| Formula | Symmetry | Method | Result |
|---|---|---|---|
| Nb3TaCN3 | Pmm2 | DFT (PBE) | unit-cell volume (Z = 1) 87.32 Å³ |
| orthorhombic Bi2O8SbY | Cmmm, orthorhombic | DFT (r2SCAN) | volume of the conventional unit cell (24 atoms) 342.2 Å³ |
| Hg2TeS | R-3m | DFT (PBE) | volume of the unit cell (hexagonal axes) 303.3 Å³; number of formula units Z 3 |
| orthorhombic Cd2GaNaS2Se2 | Fmm2, orthorhombic | PET-MAD-S 1.6 (machine-learned potential) | volume of the conventional unit cell 827.0 Å³; number of atoms in the cell 32; volume per atom 25.84 Å³ |
| tetragonal CdNaRbSe2 | I-4m2, tetragonal | SevenNet-0+D3(BJ) (machine-learned potential) | cell volume 283.1 Å³; number of atoms in the cell 10 |
| hexagonal antiperovskite Ba3NSb | - | PET-OMAD-S+D3(BJ) (machine-learned potential) | unit-cell volume 302.5 Å³; number of formula units Z 2; volume per atom 30.25 Å³ |
| face-centered cubic Ti | - | DFT (PBE) | cell volume V (4 atoms) 69.39 Å³; volume per atom 17.35 Å³ |
| monoclinic GePb3SSe2Te | C2/m, monoclinic | DFT (PBEsol) | volume of the unit cell (32 atoms) 865.2 Å³ |
| Mo3S4 | R-3 | DFT (r2SCAN) | unit cell volume (hexagonal axes, Z = 6) 810.5 Å³ |
| monoclinic BrH4OP | Cm, monoclinic | r²SCAN+D4 | unit cell volume (Z = 2) 212.2 Å³; volume per atom 15.16 Å³ |
| Tl2HfBr6 | C2/m | PET-MAD-S 1.6 (machine-learned potential) | unit cell volume 594.9 Å³; number of formula units Z 2 |
| SrBiGaTiO6 | Pm | DFT (r2SCAN) | volume of the conventional unit cell (Z = 1) 130.0 Å³ |
| monoclinic ordered W0.5Mo0.5GeSi | C2/m, monoclinic | DFT (PBEsol) | conventional cell volume 169.2 Å³; number of atoms in the cell 12 |
| orthorhombic BaCuSbTe3 | Pmn21, orthorhombic | DFT (r2SCAN) | cell volume (24 atoms) 830.4 Å³ |
| BTe | P-3m1 | rev-vdW-DF2 | cell volume 84.34 Å³; number of atoms in the cell 4; volume per atom 21.08 Å³ |
| tetragonal PtW | P4/mmm, tetragonal | DFT (PBE) | unit cell volume 31.11 Å³; number of atoms in the cell 2 |
| trigonal CoCu | P-3m1, trigonal | MEAM (force field) | unit cell volume (4 atoms) 45.92 Å³; volume per atom 11.48 Å³ |
| cubic CaF3Rb | - | DFT (r2SCAN) | cell volume V (5 atoms) 87.95 Å³ |
| tetragonal O5Ta2 | I4/mmm, tetragonal | MACE-MPA-0 (machine-learned potential) | conventional cell volume 265.5 Å³; number of formula units Z 2 |
| hexagonal TeTi2 | P63/mmc, hexagonal | hybrid DFT (HSE06) | conventional cell volume (6 atoms) 118.2 Å³ |
| trigonal Sn2SrTe3 | P-3m1, trigonal | MS0 | conventional cell volume (Z = 1) 204.4 Å³ |
| hexagonal BaCdOPo | P63mc, hexagonal | DFT (PBEsol) | cell volume (Z = 2) 228.7 Å³ |
| hexagonal CGaW2 | P63/mmc, hexagonal | DFT (PBEsol) | unit cell volume (8 atoms) 104.7 Å³ |
| cubic ScSi3 | Pm-3m, cubic | DFT (PBE) | unit-cell volume 62.37 Å³; number of formula units Z 1; volume per atom 15.59 Å³ |
| trigonal Co2O6Sc | P-31m, trigonal | DFT (PBEsol) | unit-cell volume 87.75 Å³; number of atoms in the cell 9; volume per atom 9.750 Å³ |
| orthorhombic MoP2 | Cmc21, orthorhombic | DFT (PBEsol) | cell volume V (12 atoms) 172.5 Å³ |
| orthorhombic Ta3W5 | Pmmm, orthorhombic | DFT (PBEsol) | unit-cell volume (Z = 1) 130.4 Å³; volume per atom 16.30 Å³ |
| trigonal ordered Ga0.25Al0.75As | P-3m1, trigonal | HSE12s | unit cell volume (8 atoms) 145.9 Å³ |
| α-HgS | P3121 | DFT (r2SCAN) | cell volume (Z = 3) 152.1 Å³ |
| orthorhombic In5Ni2Y | Immm, orthorhombic | DFT (r2SCAN) | cell volume (Z = 2) 331.4 Å³; volume per atom 20.71 Å³ |
| orthorhombic Pd2Sn | Cmc21, orthorhombic | MACE-MPA-0 (machine-learned potential) | cell volume 427.0 Å³; number of formula units Z 8 |
| α-BaZn2As2 | Pnma | r²SCAN0 | cell volume V (Z = 4) 461.6 Å³ |